cubic Co2VSi (cobalt vanadium silicide) [Fm-3m, #225] | r2SCAN | total magnetic moment 3.0 μB per formula unit
Ga31AlO48 [R3] | B3LYP | total magnetic moment 0.00 μB per formula unit
Cr3Te4 [C2/m] | PBE | net moment 10.00 μB per formula unit
CoIrF6 [R-3] | r2SCAN+U | magnetic moment 0.00 μB per formula unit
hexagonal Gd-Co compound GdCo5 [P6/mmm, #191] | WC (remark: not the ground state) | total spin moment 13.83 μB/formula unit
orthorhombic BaEu2ZnO5 (barium europium zinc oxide) [Pnma, #62] | revPBE+D3 | net moment 12.00 μB per formula unit
orthorhombic AlSiO2N [Pca2_1, #29] | r2SCAN | total spin moment 0.00 μB/formula unit
elpasolite Cs2KFeF6 | r2SCAN+U (remark: the magnetic order is undecided) | net moment 5.0 μB/formula unit
triclinic LaMnAlO4 (lanthanum manganese aluminum oxide) [P1, #1] | r2SCAN+U | magnetic moment 0.00 μB/formula unit
cubic Ga4SbP3 [P-43m, #215] | HSE06 | magnetic moment per formula unit 0.00 μB
monoclinic Ti5As2 (titanium arsenide) [C2/m, #12] | r2SCAN+rVV10 (remark: the magnetic order is undecided) | total spin moment 0.00 μB per formula unit
NaSeO2F [Cc] | r2SCAN | net moment 0.00 μB/formula unit
tetragonal MgMnO2 (magnesium manganese oxide) [P4/mmm, #123] | PBEsol (remark: not the ground state) | total magnetic moment 3.17 μB per formula unit
Gd2Co5IrPt4 [Immm] | PBEsol (remark: another spin order may be lower) | net moment 22.18 μB/formula unit
ilmenite-type TiSnO3 | r2SCAN | net moment per formula unit 0.00 μB
NaLiAg2Cl4 [P3m1] | r2SCAN+rVV10 | magnetic moment 0.00 μB per formula unit